Q: What does r2SCAN+rVV10 with HSE06 band edges give for a Si3Ge(112) [diamond structure (110)]/strontium titanate (110) junction?
A: The Ev(film) - Ev(substrate) is 3.20 eV and the Ec(film) - Ec(substrate) is 0.690 eV.

Q: What does r2SCAN+rVV10 give for ZnInGaTe4 [I-4] (temperature: 600 K)?
A: The phonon thermal conductivity in the a direction inside one 100 nm grain is 1.2 W m⁻¹ K⁻¹, the lattice thermal conductivity along the b axis within a single 100 nm grain is 1.2 W m⁻¹ K⁻¹ and the intragrain lattice thermal conductivity along c for a grain size of 100 nm is 1.5 W m⁻¹ K⁻¹.

Q: What does DFT (r2SCAN) give for In4Sn2Bi [R-3m]?
A: The NN In–In separation is 3.30 Å, the shortest In–Sn bond length is 3.34 Å and the NN Bi–Bi separation is 3.39 Å.

Task: estimate the DFT (r2SCAN) result for the gold 4f core state in ZrAu2 [I4/mmm] (reference: gold, in space group 225).
Answer: EB referred to the Fermi level 85.14 eV, XPS chemical shift 1.14 eV, initial-state term of the binding energy shift ΔEB 1.18 eV and screening contribution to the core-level shift -0.04 eV

Q: What does DFT (r2SCAN) give for Sc2Cu2In [P4/mbm]?
A: The D(EF) is 0.69 per eV per atom.

Q: What does DFT (r2SCAN) give for Hg incorporated on the Ga sublattice (HgGa) in LaRh3Ga2 [P6/mmm] (with 16.7% mercury)?
A: The electronic DOS in a window of about ±0.4 eV centered on the Fermi energy is 0.499 states/eV per atom.

Task: estimate the r2SCAN with HSE06 band edges result for a F-on-O antisite defect (FO) in Mg2(BO3)F [Pnma] (4c position, (x, y, z) = (0.03, 0.25, 0.86)).
Answer: luminescence band width at room temperature for capture of a hole by the defect with charge -1 1.14 eV

Q: What does r2SCAN with HSE06 band edges give for N incorporated on the S sublattice (NS) in Na6MgS4 [P63mc] (Wyck. 2b, frac. coords. 1/3 2/3 0.06)?
A: The (2+/0) thermodynamic transition level above the valence band edge is 1.17 eV, the (2+/0) thermodynamic transition level below the conduction band edge is 2.39 eV, the (0/-) thermodynamic transition level above the valence band edge is 2.29 eV and the (0/-) thermodynamic transition level below the conduction band edge is 1.27 eV.

Task: estimate the RPBE result for the La2FeO4(103) surface [I4/mmm].
Answer: O adsorption energy (RPBE) 0.01 eV, CO adsorption energy (RPBE) -0.55 eV and RPBE adsorption energy difference ΔE_O − ΔE_CO 0.56 eV

Q: What does DFT (r2SCAN) give for the Fe5Ga3(101) surface [I4/mmm]?
A: The surface formation energy is 1.5 J m⁻².

Task: estimate the r2SCAN+rVV10 result for K2CeMgS4 [P2/m].
Answer: hull distance 32 meV atom⁻¹, cohesive energy (E_coh) 4.32 eV/atom and mass density 3.12 g/cc

Q: What does DFT (r2SCAN) give for BaRhIn [C2/m]?
A: The ωp is 3.03 eV, the root mean square (RMS) electron velocity on the Fermi surface is 4.13 ×10⁵ m/s, the ρλ is 25.3 ×10⁻¹⁶ Ω m², the ωp,min is 2.00 eV, the maximum Drude plasma frequency is 3.74 eV and the product of resistivity and electron mean free path along the most favourable axis is 16.3 ×10⁻¹⁶ Ω m².

Q: What does DFT-PBEsol give for Fe incorporated on the Mn sublattice (FeMn) (9-fold site) in Ca2Mn2O2SSe [P1] (1 out of 8) (remark: doubtful: it relaxed to a cell whose proportions differ from the given one's by over 8%)?
A: The calculated maximum gap around the Fermi energy is 0.582 eV and the calculated highest occupied to lowest unoccupied eigenvalue gap is 0.582 eV.

Q: What does TPSS give for Ir incorporated on the Pt sublattice (IrPt) in PtNiAl3 [P3m1] (1 out of 6) (remark: doubtful: it includes the strain energy of another functional's geometry)?
A: The substitution energy is 0.3 eV.

Q: What does rVV10 give for HfTiSe2Te2 [P2/m] (-1% uniaxial strain along [010])?
A: The longest center-to-vertex distance in the Hf coordination polyhedron is 2.895 Å and the ⟨ε⊥⟩ is 0.329 %.

Q: What does r2SCAN+rVV10 with HSE06 band edges give for N incorporated on the Se sublattice (NSe) in Ag2BeSnSe4 [I-4] (under the most favorable growth conditions for the defect)?
A: The defect formation energy ΔHD,q (q = 0, EF = EV) is 3.44 eV and the defect formation energy ΔHD,q (q = -1, EF = EV) is 3.50 eV.

Task: estimate the r2SCAN+rVV10 result for C12H12N2O4 [P-1].
Answer: elastic modulus c44 12.5 GPa, elastic modulus c55 11.6 GPa, elastic modulus c66 6.7 GPa, elastic modulus c14 0.4 GPa, elastic modulus c15 0.8 GPa and elastic modulus c16 1.2 GPa

Task: estimate the DFT (r2SCAN) result for LaY2Ir7Cu2 [R-3m].
Answer: lightness (L*) 83, CIELAB a* 2, b* coordinate in CIELAB colour space 5 and C*ab 6

Task: estimate the hybrid DFT (HSE06) result for Sr2SH2 [P-3m1] (+6.75% shear strain between [1-100] and [0001]).
Answer: calculated direct band gap 4.015 eV, median photon energy hν for optical transitions 7.875 eV, E_strain 9.928 meV atom⁻¹ and shear stress component 2.240 GPa

Task: estimate the DFT (r2SCAN) result for Co2UN2 [Cmcm].
Answer: mass density 10.18 g/cc, energy above the convex hull of competing phases 146 meV atom⁻¹, cohesive energy (E_coh) 5.69 eV/atom and DOS at EF 0.59 per eV per atom

Task: estimate the PBEsol+D3(BJ) result for Ga4P3As [P3m1] (+1% (11-20) biaxial strain).
Answer: E_strain 2.318 meV atom⁻¹ and mean in-plane stress σ∥ (positive = tensile) 1.788 GPa

Q: What does r2SCAN+U give for MnCr3(PO4)6 [P1]?
A: The electron effective mass is 5.30 mₑ.

Task: estimate the DFT (LDA) result for GeSi5 [P3m1] (under uniaxial strain of +2.4% in the [11-20] direction).
Answer: E_strain 5.395 meV atom⁻¹ and σ (uniaxial, tension positive) 3.450 GPa

Task: estimate the r2SCAN+rVV10 result for TaSiSe [P4/nmm].
Answer: avg. Bader charge (Ta) 1.34 e, avg. Bader charge (Si) -0.44 e and avg. Bader charge (Se) -0.90 e

Task: estimate the DFT (r2SCAN) result for Ti2RhPd5 [Pbam].
Answer: D(EF) 0.45 per eV per atom

Q: What does DFT (r2SCAN) give for GaAlAsP [R3m]?
A: The κL along a at room temperature (BTE, r2SCAN) is 51.76 W m⁻¹ K⁻¹, the κL along b at room temperature (r2SCAN, phonon BTE) is 51.76 W m⁻¹ K⁻¹, the lattice thermal conductivity along the c axis at room temperature (BTE, r2SCAN) is 45.46 W m⁻¹ K⁻¹, the Λ50 at room temperature (phonon BTE, r2SCAN) is 283.8 nm, the mean κ_lat at room temperature with no phonon–isotope scattering (r2SCAN phonon BTE) is 51.03 W m⁻¹ K⁻¹ and the proportion of the scattering of heat-conducting phonons due to four-phonon processes at room temperature with the r²SCAN meta-GGA is 7.96 %.

Task: estimate the DFT-PBEsol result for Na2InGaH4 [Amm2] (+2.4% uniaxial deformation along [001], cell otherwise fixed).
Answer: E_strain 1.107 meV atom⁻¹ and σ (uniaxial, tension positive) 0.924 GPa

Q: What does r2SCAN with HSE06 band edges give for a Sb3Sc/a-HfO2 stack (remark: a learned potential made the glass; doubtful)?
A: The p-SBH is 4.145 eV.

Q: What does DFT (r2SCAN) give for K3AsO3Se [P21/m]?
A: The hull distance is 0.0 meV atom⁻¹, the cohesive energy (E_coh) is 3.73 eV/atom and the mass density is 3.01 g/cc.

Task: estimate the DFT (r2SCAN) result for YCuOSe [P4/nmm].
Answer: Y 4d orbital occupancy per atom 1.3, occupied Y 4d band center relative to the valence band maximum -4.44 eV, Cu 3d orbital occupancy per atom 9.8, occupied Cu 3d band center relative to the valence band maximum -2.09 eV, O 2p orbital occupancy per atom 4.9 and occupied O 2p band center relative to the valence band maximum -4.11 eV

Task: estimate the DFT (r2SCAN) result for BaInGa3 [I4mm].
Answer: σ_abs/V for a small spherical nanoparticle in water at λ = 400–700 nm 12 μm²/μm³ and σ_abs/V for a small spherical nanoparticle in water at λ = 700–1350 nm 4.7 μm²/μm³

Task: estimate the r2SCAN+D3(BJ) result for WMoS2Se2 [P-6m2].
Answer: directionally averaged hole effective mass (harmonic mean) 0.765 mₑ